{"compound": "Nb-Ga compound NbGa₂", "space_group": "Pnma, #62", "method": "r2SCAN", "N_4d(EF) of Nb in states/(eV·Nb atom)": 0.77, "N_4s(EF) of Ga in states/(eV·Ga atom)": 0.010, "N_4p(EF) of Ga in states/(eV·Ga atom)": 0.082}